DFT results

r²SCAN gives Hf5BN4 (space group I4/m) an interband ε2 (3 eV) of 5.4 and an interband ε2 (5 eV) of 7.3.
r2SCAN+rVV10 predicts that the (001) surface of C8H8CoN4O2S2 (space group P21/c) (ending in HO over H, from the bulk band edges) has a surface electron affinity of 4.2 eV.
As measured, PbSnS2 (Pnma) has an optical gap of 1.05 eV. HSE gives orthorhombic PbSnS$_2$ (space group Pmc2$_1$, orthorhombic) a calculated least direct gap of 1.58 eV and a calculated band gap with spin-orbit coupling of 0.81 eV.
r²SCAN predicts that monoclinic LaNiZn (space group C2/m, monoclinic) has a mean Bader basin volume (La) of 22.8 Å³, a mean Bader basin volume (Ni) of 18.0 Å³ and a mean Bader basin volume (Zn) of 18.9 Å³.
r²SCAN predicts that monoclinic Ca$_2$Ir$_2$P (space group C2/c, monoclinic) has a colour CIELAB (L*) of 70, a colour CIELAB (a*) of 1, a colour CIELAB (b*) of 1 and a colour CIELAB (C*) of 1.
r²SCAN gives tetragonal LiAmTiO$_4$ (space group P4/nmm, tetragonal) a magnetisation of 0.84 T and a spin polarisation at Fermi level of 100 %.
r²SCAN predicts that hexagonal Hf$_{15}$Zr (space group P$\bar{6}$m2, hexagonal) has a states at Fermi level with spin-orbit coupling of 0.65 per eV per atom and a cohesive energy with spin-orbit coupling of 5.99 eV/atom.
rSCAN gives tetragonal NbRuNiAl (space group I$\bar{4}$m2, tetragonal) (at 4 GPa) a density of states within about 0.2 eV of the Fermi level of 0.589 states/eV per atom and a mean Fermi velocity of 2.454 10⁵ m/s.
r²SCAN predicts that tetragonal Al$_2$WO$_6$ (space group P4$_2$/mnm, tetragonal) (at 300 kelvin) has a lattice thermal conductivity within one 100 nm grain (a) of 8.7 W/(m K), a lattice thermal conductivity within one 100 nm grain (b) of 8.7 W/(m K) and a lattice thermal conductivity within one 100 nm grain (c) of 7.1 W/(m K).
r2SCAN+rVV10 gives triclinic C$_{13}$H$_{17}$ClN$_2$O$_3$S (space group P$\bar{1}$, triclinic) a hole mass (at 2° from b) of 5.1 m_e.
r²SCAN gives Sr3Al2Si2 (space group Immm) an interband ε2 (3 eV) of 13 and an interband ε2 (5 eV) of 5.2.
r²SCAN gives ZrRuGa (space group P-62m) an electrons per atom (filled shells, Zr 4d) of 2.9, a band centre from the Fermi level (filled shells, Zr 4d) of -2.29 eV, an electrons per atom (filled shells, Ru 4d) of 7.4, a band centre from the Fermi level (filled shells, Ru 4d) of -2.24 eV, an electrons per atom (filled shells, Ga 4s) of 1.1 and a band centre from the Fermi level (filled shells, Ga 4s) of -6.84 eV.